First-principles data

ZrNiZn2 (space group F-43m); r2SCAN; interband ε2 (3 eV) 18; interband ε2 (5 eV) 11
NbRuTe (space group R-3m); r2SCAN+rVV10; interband ε2 (3 eV) 18; interband ε2 (5 eV) 17
PdHf3S6 (space group R-3); r2SCAN; interband ε2 (3 eV) 6.5; interband ε2 (5 eV) 5.6
La4RhZn3 (space group P4/mmm); r2SCAN; interband ε2 (3 eV) 9.3; interband ε2 (5 eV) 7.0
Y2Ir4GaSi3 (space group P-4m2); r2SCAN; interband ε2 (0.5 eV) 51; interband ε2 (0.75 eV) 31; interband ε2 (1 eV) 36; interband ε2 (1.25 eV) 23; interband ε2 (1.5 eV) 20; interband ε2 (2 eV) 18
KFeTc2O8 (space group C2/m); r2SCAN+U; interband ε2 (3 eV) 0.49; interband ε2 (5 eV) 3.9
LaY2Ni3In3 (space group Amm2); r2SCAN; interband ε2 (3 eV) 16; interband ε2 (5 eV) 6.4
Sr2PtCuP2 (space group P-6m2); r2SCAN; interband ε2 (0.5 eV) 7.1; interband ε2 (0.75 eV) 0.48; interband ε2 (1 eV) 4.7; interband ε2 (1.25 eV) 15; interband ε2 (1.5 eV) 16; interband ε2 (2 eV) 6.1
SrNi4Sb2 (space group R-3m); r2SCAN; interband ε2 (3 eV) 6.7; interband ε2 (5 eV) 8.0
Hf2NiC (space group Cmcm); r2SCAN; interband ε2 (3 eV) 14; interband ε2 (5 eV) 9.2
Sr2AgZn4Al3 (space group P-4m2); r2SCAN; interband ε2 (3 eV) 9.5; interband ε2 (5 eV) 4.3
Mn2Fe (space group I4/mmm); r2SCAN; interband ε2 (3 eV) 18; interband ε2 (5 eV) 7.7